Compound  Space group  Functional  Result
Li2BaSi  Pmmn, no. 59  HSE06 hybrid DFT  theoretical band gap 0.00 eV
YCo2Al3  Imma  r2SCAN meta-GGA  electronic density of states at the Fermi level N(E_F) 0.51 per eV per atom